Simulation summary

rVV10 predicts that a sheet of BiSeBr (space group P3m1) (2 layers) (remark: doubtful) has a surface electron affinity of 4.7 eV. DFT-r2SCAN gives the (100) surface of Ba4Mg(CN2)4F2 (space group P21/c) (ending in N over C, from the bulk band edges) a surface electron affinity of 1.7 eV. r²SCAN+rVV10 gives the (101) facet of tetragonal CuAuAl2Te4 (space group #82) (Cu-terminated, with Te beneath, from the bulk band edges) a surface electron affinity of 3.7 eV. DFT-PBEsol gives a Cu dopant on a Zn site in a sheet of SnZnS2 (1 in 8) (remark: doubtful) an electron affinity of 5.6 eV. r²SCAN+rVV10 predicts that the (010) facet of monoclinic MnGa2O4 (space group #12) (4.5 Å film) (remark: not the ground state) has a surface electron affinity of 3.7 eV. DFT-r2SCAN predicts that the (100) facet of tetragonal Sr2ZnGe2O7 (space group #113) (O-terminated, with Sr beneath, from the bulk band edges) has a surface electron affinity of 3.5 eV. DFT-HSE06 predicts that the (11-20) facet of hexagonal BaCaS2 (space group #194) (8.3 Å film) has a surface electron affinity of 1.5 eV. DFT-HSE06 predicts that the (110) facet of monoclinic Ca2V2O7 (space group #12) (terminated by 2 O, with Ca beneath, from the bulk band edges) has a surface electron affinity of 3.1 eV. DFT-r2SCAN gives a thin film exposing the (001) face of Cr2TeO6 (about 9 Å thick, with S for the outermost O) an electron affinity of 5.9 eV. r²SCAN+rVV10 gives the (010) surface of Ag2ZnI4 (space group Pmn21) (ending in Ag2I2 over Zn, from the bulk band edges) a surface electron affinity of 3.7 eV. MS1 gives the (110) surface of CaMoO4 (space group I41/amd) (5.2 Å film) a surface electron affinity of 3.3 eV. DFT-HSE06 predicts that the (110) facet of cubic Cu6SnWSe8 (space group #216) (terminated by half a layer of Cu4Se4, with Cu2SnWSe4 beneath, from the bulk band edges) has a surface electron affinity of 4.4 eV. DFT-r2SCAN predicts that the (010) facet of kyanite-type Al2GeO5 (Al2O4-terminated, with AlGe2O4 beneath, from the bulk band edges) has a surface electron affinity of 2.5 eV. DFT-r2SCAN gives the (211) surface of CrN (space group Immm) (ending in N over Cr, from the bulk band edges) a surface electron affinity of 4.6 eV. DFT-r2SCAN gives the (110) facet of B20 OsSi (Si-terminated, with OsSi beneath, from the bulk band edges) a surface electron affinity of 4.8 eV. DFT-r2SCAN predicts that the (10-11) surface of K2SrNb6Cl18 (space group R-3) (ending in half a plane of Sr over Cl, from the bulk band edges) has a surface electron affinity of 4.0 eV. DFT-HSE06 predicts that the (001) facet of tetragonal AgCuCdSiS4 (space group #82) (terminated by Ag (out of AgCu), with 2 S beneath, from the bulk band edges) has a surface electron affinity of 3.4 eV. DFT-HSE06 predicts that the (10-14) surface of CaCo(CO3)2 (space group R-3) (ending in O over O and C, from the bulk band edges) has a surface electron affinity of 2.2 eV. r²SCAN+rVV10 gives an atomically thin sheet of HfSn2S6 an electron affinity of 5.6 eV. DFT-HSE06 predicts that the (001) facet of monoclinic ZnGeAsP (space group #9) (terminated by half a layer of AsP, with ZnGe beneath, from the bulk band edges) has a surface electron affinity of 3.9 eV. r²SCAN+U predicts that the (010) surface of SnMoF5 (space group C2/c) (ending in Sn over 2 F, F, 2 F and 2 Mo, from the bulk band edges) has a surface electron affinity of 1.6 eV. DFT-r2SCAN predicts that the (100) facet of alpha-BaAlF5 (F-terminated, with F, F and F beneath, from the bulk band edges) has a surface electron affinity of 0.7 eV. DFT-r2SCAN gives the (100) facet of monoclinic RhSi3P3 (space group #4) (terminated by half a layer of Si, with Si2P beneath, from the bulk band edges) a surface electron affinity of 4.2 eV. r²SCAN+U predicts that the (010) facet of monoclinic Ba2GdMoO6 (space group #12) (O-terminated, with 2 Ba beneath, from the bulk band edges) has a surface electron affinity of 1.6 eV.